Task: estimate the r2SCAN result for In4Zn3MgSr2 (space group P-4m2, No. 115).
Answer: E above hull 63 meV/atom, energy of cohesion 2.30 eV per atom, density of states at the Fermi level 0.40 per eV per atom, bare Sommerfeld coefficient 9.4 mJ/(mol K²) and calculated density 5.76 g/cc

Task: estimate the r2SCAN result for Rh4HfScSi2 (space group Amm2, No. 38).
Answer: E above hull 48 meV/atom, energy of cohesion 6.21 eV per atom, density of states at the Fermi level 0.39 per eV per atom, bare Sommerfeld coefficient 7.36 mJ/(mol K²), calculated density 9.56 g/cc and ΔHf (incl. SOC) -1.027 eV per atom

Q: What does r2SCAN give for AcBeNpN3 (space group P21/m)?
A: The E above hull is 38 meV/atom, the energy of cohesion is 5.71 eV per atom, the density of states at the Fermi level is 0.03 per eV per atom, the bare Sommerfeld coefficient is 0.48 mJ/(mol K²), the calculated density is 9.37 g/cc and the ΔHf (incl. SOC) is -1.377 eV per atom.

Q: What does r2SCAN+rVV10 give for MoNb4Se10 (space group R3m, No. 160)?
A: The E above hull is 11 meV/atom, the energy of cohesion is 4.95 eV per atom, the density of states at the Fermi level is 0.32 per eV per atom, the bare Sommerfeld coefficient is 11.1 mJ/(mol K²) and the calculated density is 6.31 g/cc.

Task: estimate the r2SCAN result for InCo5Sc12 (space group Immm, No. 71).
Answer: E above hull 6 meV/atom, energy of cohesion 4.37 eV per atom, density of states at the Fermi level 0.50 per eV per atom, bare Sommerfeld coefficient 21.1 mJ/(mol K²) and calculated density 4.49 g/cc

Q: What does r2SCAN give for Pd4Sc2CaGe4 (space group Immm, No. 71)?
A: The E above hull is 0.0 meV/atom, the energy of cohesion is 4.71 eV per atom, the density of states at the Fermi level is 0.30 per eV per atom, the bare Sommerfeld coefficient is 7.7 mJ/(mol K²) and the calculated density is 7.25 g/cc.

Task: estimate the r2SCAN result for Ir3Hf2Si (space group R-3m, No. 166).
Answer: E above hull 65 meV/atom, energy of cohesion 7.44 eV per atom, density of states at the Fermi level 0.44 per eV per atom, bare Sommerfeld coefficient 6.18 mJ/(mol K²), calculated density 16.7 g/cc and ΔHf (incl. SOC) -0.980 eV per atom

Task: estimate the r2SCAN result for Ta5HfC4 (space group C2/m, No. 12).
Answer: E above hull 107 meV/atom, energy of cohesion 8.34 eV per atom, density of states at the Fermi level 0.27 per eV per atom, bare Sommerfeld coefficient 6.4 mJ/(mol K²), calculated density 14.31 g/cc and ΔHf (incl. SOC) -0.692 eV per atom

Q: What does r2SCAN give for ZnCrTa (space group R-3m, No. 166)?
A: The E above hull is 96 meV/atom, the energy of cohesion is 4.31 eV per atom, the density of states at the Fermi level is 0.58 per eV per atom, the bare Sommerfeld coefficient is 4.08 mJ/(mol K²), the calculated density is 11.49 g/cc and the ΔHf (incl. SOC) is -0.003 eV per atom.

Q: What does r2SCAN give for MnCrV2 (space group F-43m, No. 216)?
A: The E above hull is 82 meV/atom, the energy of cohesion is 4.05 eV per atom, the density of states at the Fermi level is 0.73 per eV per atom, the bare Sommerfeld coefficient is 6.88 mJ/(mol K²) and the calculated density is 6.70 g/cc.

Q: What does r2SCAN give for SnZnTi6 (space group P-6m2, No. 187)?
A: The E above hull is 30 meV/atom, the energy of cohesion is 4.31 eV per atom, the density of states at the Fermi level is 0.44 per eV per atom, the bare Sommerfeld coefficient is 8.24 mJ/(mol K²), the calculated density is 5.71 g/cc and the ΔHf (incl. SOC) is -0.209 eV per atom.

Q: What does r2SCAN give for Ga12Zn5Cu2 (space group C2/m, No. 12)?
A: The E above hull is 115 meV/atom, the energy of cohesion is 2.51 eV per atom, the density of states at the Fermi level is 0.27 per eV per atom, the bare Sommerfeld coefficient is 12.2 mJ/(mol K²) and the calculated density is 6.57 g/cc.